Calculated properties

formula; space group; theory; result
tetragonal Mo4N3; I4/mmm; PET-OMat-S (machine-learned potential); "cell volume (14 atoms) 154.4 Å³; volume per atom 11.03 Å³"
tetragonal SrCu4P3; P4/mmm; r2SCAN meta-GGA; "cell volume 122.7 Å³; number of atoms in the cell 8"
triclinic CaLa3Au2Si2; P1; r2SCAN meta-GGA; "cell volume 430.2 Å³; number of atoms in the cell 16"
rhombohedral Mn6ZrO8; R-3m; PBE+U; "cell volume (hexagonal axes) 554.0 Å³; number of atoms in the cell 45; volume per atom 12.31 Å³"
cubic Pt2Hg2O7; Fd-3m; DFT (PBE); "cell volume (Z = 8) 1093 Å³; volume per atom 12.42 Å³"
orthorhombic Co2Sn3Pb; Fmm2; r²SCAN+SOC; "cell volume 447.3 Å³; number of atoms in the cell 24; volume per atom 18.64 Å³"
rhombohedral copper chromium disulfide; R3m; DFT (PBEsol); "cell volume (hexagonal axes) 187.8 Å³; number of atoms in the cell 12; volume per atom 15.65 Å³"
Rb2Ag2HfS4; C222; r²SCAN+rVV10; cell volume (Z = 2) 482.6 Å³
rhombohedral Rb2TeCl3I3; R3m; PET-OMat-S (machine-learned potential); "cell volume (hexagonal axes) 1138 Å³; number of atoms in the cell 27"
W6Fe7 mu phase; -; r2SCAN meta-GGA; "cell volume (hexagonal axes, 39 atoms) 516.4 Å³; volume per atom 13.24 Å³"
monoclinic Te5Se; P2; DFT (PBE); "cell volume 203.7 Å³; number of formula units Z 1"
orthorhombic Li2SrNF; Cmcm; r²SCAN+rVV10; cell volume (20 atoms) 270.8 Å³